DFT results

Crystal, Space group, Method, Remark, Result
Ca3Pd6Bi5, Immm, r2SCAN meta-GGA, -, M_tot 0.00 μB per formula unit
orthorhombic iron monoaluminide (FeAl), Imma, HSE06 hybrid DFT, "doubtful: the cells may be in different spin or electronic states, so their differences needn't come from the stated change; other calculations of this phase find no net moment", magnetic moment per formula unit 2.48 μB
tetragonal Fe3Pt12Zn, P4/mmm, r2SCAN meta-GGA, -, magnetic moment 0.00 μB per formula unit
hexagonal Mn7As4, P-6m2, DFT (PBEsol), another spin order may be lower, net moment per formula unit 15.96 μB